DFT results

With r²SCAN, we obtain for Er₄Co₃Ga₁₆ (space group No. 123) a DOS(E_F) of 0.16 per eV per atom.
Calculations on Ta₂Mo (space group No. 123) with r²SCAN yield a DOS(E_F) of 0.86 per eV per atom.
Calculations on YCoGe (space group No. 129) with r²SCAN yield a DOS(E_F) of 0.32 per eV per atom.
Calculations on Sr₂Ru₂Rh₃B₄ (space group No. 69) with r²SCAN yield a DOS(E_F) of 0.44 per eV per atom.
With r²SCAN, we obtain for Mg2NiIn (space group P4/mmm) a DOS(E_F) of 0.36 per eV per atom.
Calculations on MnCoIr₂ (space group No. 119) with r²SCAN yield a DOS(E_F) of 0.98 per eV per atom.
Calculations on Ni5B16 (space group Pmma) with r²SCAN yield a DOS(E_F) of 0.23 per eV per atom.
With r²SCAN, we obtain for Mg₆Rh₅Au (space group No. 65) a DOS(E_F) of 0.40 per eV per atom.
Calculations on La₂YRh₄Sb₃ (space group No. 115) with r²SCAN yield a DOS(E_F) of 0.61 per eV per atom.
Calculations on Mg₂HfRh₄Sn (space group No. 123) with r²SCAN yield a DOS(E_F) of 0.26 per eV per atom.
With r²SCAN, we obtain for La₂Cu₄SnGe₃ (space group No. 115) a DOS(E_F) of 0.36 per eV per atom.
Calculations on Rb₃Ce₂SnS₆ (space group No. 12) with r2SCAN+rVV10 yield a DOS(E_F) of 0.93 per eV per atom.
Calculations on Fe7Ge3 (space group C2/m) with r²SCAN yield a DOS(E_F) of 0.51 per eV per atom.
Calculations on Heusler Cu2ZrAl (space group Fm-3m) with r²SCAN yield a DOS(E_F) of 0.30 per eV per atom.
With r²SCAN, we obtain for Mn2Co5Ga3 (space group R-3m) a DOS(E_F) of 0.45 per eV per atom.
Calculations on Co2IrSb6 (space group P-31m) with r²SCAN yield a DOS(E_F) of 0.49 per eV per atom.
With r²SCAN, we obtain for Sr₂TiIrO₆ (space group No. 12) a DOS(E_F) of 0.28 per eV per atom.
Calculations on Hf₃Zr₃GeSb₂ (space group No. 189) with r²SCAN yield a DOS(E_F) of 0.27 per eV per atom.
With r²SCAN, we obtain for Mg₄RhPd₂ (space group No. 65) a DOS(E_F) of 0.34 per eV per atom.
Calculations on Ba₂MgPt₄Ga₃ (space group No. 115) with r²SCAN yield a DOS(E_F) of 0.47 per eV per atom.
With r²SCAN, we obtain for V3Mo2Ru (space group P4/mmm) a DOS(E_F) of 0.64 per eV per atom.
Calculations on LaCoSi (space group No. 129) with r2SCAN+rVV10 yield a DOS(E_F) of 0.29 per eV per atom.
With r²SCAN, we obtain for Ho₂Cr₂C₃ (space group No. 12) a DOS(E_F) of 0.39 per eV per atom.
Calculations on CaBi₂O₅ (space group No. 63) with r²SCAN yield a DOS(E_F) of 0.26 per eV per atom.
With r²SCAN, we obtain for Ir₂Ga₁₃ (space group No. 2) a DOS(E_F) of 0.22 per eV per atom.
Calculations on Mn₂CuSn₂ (space group No. 51) with r²SCAN yield a DOS(E_F) of 0.41 per eV per atom.
With r²SCAN, we obtain for skutterudite iron triantimonide a DOS(E_F) of 0.16 per eV per atom.
With r²SCAN, we obtain for ScPd2Au2 (space group C2/m) a DOS(E_F) of 0.45 per eV per atom.
Calculations on Ba₂Mg₄AuGe₃ (space group No. 115) with r²SCAN yield a DOS(E_F) of 0.23 per eV per atom.
Calculations on GdNi (space group Cmcm) with r²SCAN yield a DOS(E_F) of 0.69 per eV per atom.
Calculations on LuZn2 (space group Imma) with r²SCAN yield a DOS(E_F) of 0.44 per eV per atom.
Calculations on Pr6Fe13Au (space group I4/mcm) with r²SCAN yield a DOS(E_F) of 0.84 per eV per atom.